First-principles data

Formula, Space group, Method, Result, expt.
Sr2La2Cr3MoO12, C2/m, HSE06 hybrid DFT, electronic permittivity 5.06; refractive index 2.25; birefringence 0.057; reflectance below the gap 0.148; electronic polarisability 32.7 Å³ per formula unit, -
Co2P2O7, P-1, PBEsol+U, electronic permittivity 3.55; ionic permittivity 6.59; refractive index 1.88; birefringence 0.044; reflectance below the gap 0.094; electronic polarisability 13.0 Å³ per formula unit, -
MgFe2O4, Cmcm, HSE06 hybrid DFT, electronic permittivity 5.12; refractive index 2.26; birefringence 0.047; reflectance below the gap 0.150; electronic polarisability 9.44 Å³ per formula unit, "MgFe2O4 (magnesioferrite, Fd-3m): refractive index 2.38 (approximate, artificial)"
diopside (CaMgSi2O6), C2/c, r2SCAN meta-GGA, electronic permittivity 2.85; ionic permittivity 5.20; refractive index 1.69; birefringence 0.037; reflectance below the gap 0.066; electronic polarisability 10.0 Å³ per formula unit, "refractive index 1.67 (diopside, at 589 nm, single value), size of the birefringence 0.029 (diopside, at 589 nm)"
Np(PO4)F, P21/c, r2SCAN and HSE06, electronic permittivity 3.22; ionic permittivity 8.13; refractive index 1.80; birefringence 0.083; reflectance below the gap 0.081; electronic polarisability 9.67 Å³ per formula unit, -
PbTm2Se4, Pnma, r2SCAN and r2SCAN+rVV10, electronic permittivity 8.23; ionic permittivity 38.1; refractive index 2.87; birefringence 0.026; reflectance below the gap 0.233; electronic polarisability 31.3 Å³ per formula unit, -
NaLiSe, Pnma, r2SCAN meta-GGA, electronic permittivity 4.15; ionic permittivity 5.31; refractive index 2.04; birefringence 0.016; reflectance below the gap 0.117; electronic polarisability 7.15 Å³ per formula unit, -
rhombohedral CrCl3, -, r2SCAN+U+rVV10 and HSE06, electronic permittivity 3.72; ionic permittivity 1.28; refractive index 1.93; birefringence 0.232; reflectance below the gap 0.101; electronic polarisability 10.1 Å³ per formula unit, "CrCl3 (C2/m): refractive index 2 (at 589 nm, only one index listed)"